According to r2SCAN, a (10-10)-oriented surface of hexagonal TiW2AlC2 (space group #194) (terminated by 0.5 Al (out of TiAl), with W (out of WC), C (out of WC), TiAl0.5 (out of TiAl) and WC beneath) has a γ_surf of 2.03 J/m2.

At the HSE06 level, CH6N5NaO3 (space group C2/c) shows a theoretical band gap E_g of 5.01 eV.

At the rev-vdW-DF2 level, 3R-Lu2CCl2 (+2% uniaxial strain parallel to [1-100]) shows a V/N of 20.3 Å³/atom.

According to GW (G₀W₀@r²SCAN), rocksalt CaPo has a theoretical band gap E_g of 2.87 eV.

According to HSE06, a neutral vacancy on the Zn sublattice (V_Zn) (site 4 of 6) in monoclinic Mg3Zn8Ga (space group #8) (periodic cell with 36 atoms) has a density of states within about 0.4 eV of the Fermi energy of 0.257 states/eV per atom.

At the r2SCAN level, Zr2Zn3Ga3 (space group Pmmm) shows a resistivity ρ at 300 K of 9.8 uOhm cm.

According to r²SCAN+rVV10 shifted to the HSE06 gap, monoclinic Cs2US2Cl4 (space group #12) has a static refractive index n(0) of 1.96, a high-frequency dielectric constant ε_∞ of 3.83, a refractive index n (λ = 589 nm) of 2.04, a double refraction at long wavelengths of 0.297, a Δn at 589 nm of 0.351 and a ν_d of 12.

According to r²SCAN+SOC, hexagonal MnTa3S6 (space group #182) has a magneto-crystalline anisotropy energy density K_MCA of -0.34 MJ/m³, a magnetocrystalline anisotropy (MCA) of -0.39 meV per magnetic atom and a spin part of the magnetisation of 0.27 T.

At the r2SCAN level, LaMg4Ir (space group Pmma) shows an average Bader charge of La of 1.09 e, an average Bader charge of Mg of 0.88 e and an average Bader charge of Ir of -4.61 e.

At the r²SCAN+U level, CuTaO3 (space group C2/m) shows a ΔE_f of -2.38 eV atom⁻¹.

According to r²SCAN+rVV10, monolayer MgBr2 stacked on monolayer PtS2 has an E_bind of 11.1 meV/Å^2, an interfacial distance of 3.50 Å and an interlayer dipole step of -0.105 eV.

At the r2SCAN level, monoclinic LaMg3Ir (space group #11) shows a mass density of 5.75 g/cm3, an energy relative to competing phases of 38 meV/atom, a cohesive energy per atom of 3.61 eV atom⁻¹ and a DOS at the Fermi level of 0.50 per eV per atom.

According to r²SCAN+rVV10, tetragonal Sr4GaBi4 (space group #137) has a partial DOS of Sr 4d states at E_F per eV and Sr atom of 0.17, a partial DOS of Ga 4s states at E_F per eV and Ga atom of 0.003, a partial DOS of Ga 4p states at E_F per eV and Ga atom of 0.016, a partial DOS of Bi 6s states at E_F per eV and Bi atom of 0.004 and a partial DOS of Bi 6p states at E_F per eV and Bi atom of 0.79.

At the r2SCAN level, Au2SnGe (space group R-3m) shows a V/N of 21.1 Å³/atom.

At the HSE06 level, monoclinic Ta10AgAu (space group #12) shows a V/N of 17.9 Å³/atom.

At the r²SCAN+rVV10 level, rhombohedral MgGe2As2Se2 (space group #166) shows a ΔE_f of -0.48 eV atom⁻¹.

At the r2SCAN level, orthorhombic NiPd3Sn2 (space group #72) shows a nearest-neighbour Ni–Sn distance of 2.56 Å and a nearest-neighbour Pd–Sn distance of 2.63 Å.

According to r2SCAN, orthorhombic Rb2ZnSn (space group #63) has a ΔE_f of -0.23 eV atom⁻¹.

According to r2SCAN, cubic Yb3TlN (space group #221) has a R at λ = 450 nm of 37 %, a R at λ = 550 nm of 33 %, a R at λ = 633 nm of 34 % and a R at λ = 650 nm of 34 %.

At the r2SCAN level, BaAg8 (space group I4/m) shows a mass density of 7.92 g/cm3, a cohesive energy per atom of 2.80 eV atom⁻¹ and a DOS at the Fermi level of 0.335 per eV per atom.

According to r2SCAN, hexagonal NbCu2 (space group #191) (spin-paired calculation) has a mass density of 9.02 g/cm3, a cohesive energy per atom of 4.76 eV atom⁻¹ and a DOS at the Fermi level of 0.254 per eV per atom.

According to r²SCAN+rVV10, orthorhombic PdBiSb (space group #31) has a partial DOS of Pd 4d states at E_F per eV and Pd atom of 0.23, a partial DOS of Bi 6s states at E_F per eV and Bi atom of 0.053, a partial DOS of Bi 6p states at E_F per eV and Bi atom of 0.41, a partial DOS of Sb 5s states at E_F per eV and Sb atom of 0.071 and a partial DOS of Sb 5p states at E_F per eV and Sb atom of 0.47.

According to the study of doping limits (r²SCAN, against HSE06's band edges), monoclinic AgHgVO4 (space group #15) has a p-type Fermi level limit above E_v of 0.85 eV, an E_CBM − E_pin for n-type doping of 1.43 eV and a lower of the n-type and p-type doping limits of 0.85 eV.

At the r²SCAN+rVV10 level, amorphous Hf20.3Si8.5Mg6.8O64.4 (remark: a learned potential made the glass; this method failed its lab check; its conductivities tend to be low) shows a thermal conductivity (Allen-Feldman, 300 K) of 0.754 W/mK and a D_th at 300 K of 0.314 mm²/s.

At the r²SCAN+rVV10 level, Nb2Se3S (space group P3m1) shows a CIELAB lightness L* of 65, an a* of -1, a colour coordinate b* of -7 and a C* value in CIELAB color space of 7.

At the r2SCAN level, stannite-type CuZn2GaSe4 shows a rate of change of the top mode's frequency with pressure of 5.4 cm-1/GPa, a γ_i of the highest-frequency mode of 1.50, a lowest mode Grüneisen parameter γ_i, excluding modes below 50 cm-1 of -1.1 and a bulk modulus of 67 GPa.

According to r2SCAN, the (01-12) surface of Hf3Zr5N8 (space group R-3m) (slab: large) has an energy of adsorption of OH (r²SCAN meta-GGA) of -1.84 eV.

At the r2SCAN level, tetragonal YScPtAg (space group #99) shows an Y 4d electron count per atom (filled states) of 2.1, a normalized first moment of the occupied Y 4d projected density of states about E_F of -2.44 eV, a Sc 3d electron count per atom (filled states) of 1.8, a normalized first moment of the occupied Sc 3d projected density of states about E_F of -2.38 eV, a Pt 5d electron count per atom (filled states) of 9.0 and a normalized first moment of the occupied Pt 5d projected density of states about E_F of -3.63 eV.

According to r2SCAN, rhombohedral YAu4Zn3 (space group #166) has a bare plasma frequency ω_pl of 6.32 eV, a Fermi-surface rms average of v_F of 8.73 ×10⁵ m/s, an interconnect figure of merit ρλ of 11.3 ×10⁻¹⁶ Ω m², a minimum unscreened plasma frequency of 4.86 eV, a max. plasma freq. of 6.94 eV and a resistivity × MFP along the best axis of 9.70 ×10⁻¹⁶ Ω m².

At the r2SCAN level, orthorhombic LaY3V4O16 (space group #21) shows a V 3d electron count per atom (filled states) of 2.9, a mean energy of the filled vanadium 3d states measured from the valence band edge of -2.95 eV, an O 2p electron count per atom (filled states) of 4.8 and a mean energy of the filled oxygen 2p states measured from the valence band edge of -1.88 eV.

At the r²SCAN+SOC level, holes in monoclinic Ba3P14 (space group #14) shows a thermopower S with 1e+18 carriers/cm³ at 600 K of 714 μV/K, a thermopower S with 1e+19 carriers/cm³ at 600 K of 515 μV/K, a thermopower S with 1e+20 carriers/cm³ at 600 K of 319 μV/K and a thermopower S with 1e+21 carriers/cm³ at 600 K of 132 μV/K.

According to r²SCAN+rVV10, tetragonal RbYTe4 (space group #125) has an average Bader charge of Rb of 0.79 e, an average Bader charge of Y of 1.82 e and an average Bader charge of Te of -0.65 e.